First-principles data

Hf2TiS6 (C2/m), vanadium substituting for Hf by hybrid DFT (HSE06) => ε(0/-) − Ev 0.37 eV, Ec − ε(0/-) 0.94 eV
Nd5Pm3N8 (R-3m) by DFT (r2SCAN) => conduction-band effective mass 0.12 mₑ
Sr4Mg4Ga3Sn (Pm) by SCAN+rVV10 (remark: doubtful: it includes the strain energy of another functional's geometry) => mixing enthalpy with respect to Pnma SrMgSn and Pnma SrMgGa 6.246 meV per atom
Cs2NaAs (P6_3/mmc) by r2SCAN+rVV10 => effective mass of electrons in the (001) plane 0.18 mₑ, conduction-band effective mass along c 0.26 mₑ
ScPd2ZnGa2 (P-3m1) by DFT (r2SCAN) => bare plasma frequency ωpl 5.63 eV, square root of the mean-square Fermi velocity 6.55 ×10⁵ m/s, λ × ρ0 10.6 ×10⁻¹⁶ Ω m², lowest free-carrier plasma energy 5.18 eV, ωp,max 5.84 eV, ρλ along the most favorable axis 10.1 ×10⁻¹⁶ Ω m²
CuAlTe2(001) covered by AlSb(100), coincidence cell 4 by r2SCAN+rVV10 with HSE06 band edges (remark: not checked against measurements) => Ev(AlSb) - Ev(CuAlTe2) -0.05 eV, Ec(AlSb) - Ec(CuAlTe2) -0.61 eV
La4Se3S (Cmmm) by r2SCAN+rVV10 => L* 57, colour parameter a* 19, colour coordinate b* 12, chroma in the CIE L*a*b* colour space 23
wurtzite AlSb (P63mc), Si on Al's site by r2SCAN+rVV10 with HSE06 band edges => ε(+/0) − Ev 1.29 eV, Ec − ε(+/0) 0.35 eV, ε(0/-) − Ev 1.31 eV, Ec − ε(0/-) 0.32 eV
SrAgScF6 (P-31c) by DFT (r2SCAN) => E_hull 60 meV per atom, atomization energy per atom 5.08 eV/atom, mass per unit volume 4.00 g cm⁻³
PbSe(100) grown on orthorhombic BaTiO3(100) by r2SCAN+rVV10 => work of separation per unit area 0.600 J/m², shortest nearest-neighbour distance across the interface 2.56 angstrom, interfacial dipole -0.118 eV
YC3N5 (Pbca) by r2SCAN+rVV10 => ΔHf -0.60 eV/atom
spinel Y2MgS4 (Fd-3m), F substituting for S by r2SCAN with HSE06 band edges (remark: further charges may be stable) => ε(+/0) − Ev 2.74 eV, Ec − ε(+/0) 0.04 eV
CaCd2As2(0001) grown on HfS2(0001) by r2SCAN+rVV10 => work of separation per unit area 0.59 J/m², shortest nearest-neighbour distance across the interface 2.80 angstrom, interfacial dipole -1.61 eV
Ho2In3 (P4/m), (210) surface by DFT (r2SCAN) => γ_surf 0.94 J/m²
La2ScRhO6 (P21/c), holes by HSE06 + spin-orbit coupling => thermoelectric power (TEP) at 900 K with doping of 1e+18 per cubic centimetre 822 uV/K, thermoelectric power (TEP) at 900 K with doping of 1e+19 per cubic centimetre 624 uV/K, thermoelectric power (TEP) at 900 K with doping of 1e+20 per cubic centimetre 426 uV/K, thermoelectric power (TEP) at 900 K with doping of 1e+21 per cubic centimetre 232 uV/K
cooperite (PtS), n-type carriers by HSE06 + spin-orbit coupling => (S²σ/τ)_max at T = 300 K 11 ×10¹⁰ W/(m K² s), (S²σ/τ)_max at T = 600 K 39 ×10¹⁰ W/(m K² s), (S²σ/τ)_max at T = 900 K 75 ×10¹⁰ W/(m K² s)